Na3BiHg2O6 [C2/m] was studied in HSE06, where its calculated smallest direct gap equals 1.45 eV, its calculated band-gap energy (incl. SOC) equals 1.35 eV and its calculated lowest direct bandgap including spin-orbit interaction equals 1.43 eV. Within HSE06, SbPO4 [P4/nmm] is found to have a calculated smallest direct gap of 5.28 eV. YBS3 [P21/c] was studied in r2SCAN, where its calculated smallest direct gap equals 2.37 eV. Ga2HfF6 [P42/mnm] was studied in HSE06, where its calculated smallest direct gap equals 5.13 eV, its calculated band-gap energy (incl. SOC) equals 4.75 eV and its calculated lowest direct bandgap including spin-orbit interaction equals 5.12 eV. Na2Hg2PoO6 [C2/m] was studied in r2SCAN, where its calculated smallest direct gap equals 2.06 eV and its calculated band-gap energy (incl. SOC) equals 1.79 eV. RbYb(SO4)2 [P2/c] was studied in HSE06, where its calculated smallest direct gap equals 4.33 eV. Within r2SCAN+rVV10, NaIn(IO3)4 [P21/c] is found to have a calculated smallest direct gap of 3.74 eV and a calculated band-gap energy (incl. SOC) of 3.59 eV. Within optB88-vdW, Th2Se5 [Pbcn] is found to have a calculated smallest direct gap of 0.58 eV. Pd7RhSe4S4 [P-4] was studied in r2SCAN, where its calculated smallest direct gap equals 0.17 eV and its calculated band-gap energy (incl. SOC) equals 0.11 eV. MgGa2Te2Se2 [P1] was studied in r2SCAN+rVV10, where its calculated smallest direct gap equals 2.11 eV and its calculated band-gap energy (incl. SOC) equals 1.96 eV. Within HSE06, RbInO [C2/m] is found to have a calculated smallest direct gap of 1.71 eV and a calculated band-gap energy (incl. SOC) of 1.11 eV. Within HSE06, Sr3(BH4)3(BO3) [Cmc21] is found to have a calculated smallest direct gap of 6.05 eV and a calculated band-gap energy (incl. SOC) of 6.05 eV. Within RPBE, stibnite Sb2S3 [Pnma] (remark: it relaxed far from the starting structure) is found to have a calculated smallest direct gap of 1.50 eV. Measurements on it find a smallest direct gap of 1.72 eV (single crystal, direct, optical absorption). SrGd2O4 [Pnma] was studied in HSE06, where its calculated smallest direct gap equals 5.10 eV, its volumetric mass density equals 7.28 g/cm^3 and its energy above the convex hull of competing phases equals 15 meV atom⁻¹. Cs2Li2BaBr6 [C2/m] was studied in r2SCAN+rVV10, where its calculated smallest direct gap equals 4.84 eV. Rb2Cd2TeO6 [C2/m] was studied in HSE06, where its calculated smallest direct gap equals 3.35 eV, its calculated band-gap energy (incl. SOC) equals 3.31 eV and its calculated lowest direct bandgap including spin-orbit interaction equals 3.35 eV. LaCuF6 [R-3m] was studied in HSE06, where its calculated smallest direct gap equals 4.01 eV. Within HSE06, Sm2EuBeO5 [P21/c] (remark: 4f levels left out) is found to have a calculated smallest direct gap of 2.51 eV. Within HSE06, AgGeTe3 [Cc] is found to have a calculated smallest direct gap of 1.37 eV, a calculated band-gap energy (incl. SOC) of 0.95 eV and a calculated lowest direct bandgap including spin-orbit interaction of 1.17 eV. Within HSE06, Rb2LiPbBr5 [Cmc21] is found to have a calculated smallest direct gap of 3.90 eV, a calculated band-gap energy (incl. SOC) of 3.30 eV and a calculated lowest direct bandgap including spin-orbit interaction of 3.38 eV. Within HSE06, Cu3TaTe2Se2 [Cmm2] is found to have a calculated smallest direct gap of 2.38 eV and a calculated band-gap energy (incl. SOC) of 1.75 eV. Within HSE06, C4H4CuIN2S [P-1] is found to have a calculated smallest direct gap of 1.94 eV, a calculated band-gap energy (incl. SOC) of 1.88 eV and a calculated lowest direct bandgap including spin-orbit interaction of 1.88 eV. Na2CaI2Br2 [C2/m] was studied in HSE06, where its calculated smallest direct gap equals 4.33 eV, its calculated band-gap energy (incl. SOC) equals 3.98 eV and its calculated lowest direct bandgap including spin-orbit interaction equals 3.98 eV. pyrite FeS2 was studied in r2SCAN+D3, where its calculated smallest direct gap equals 0.96 eV.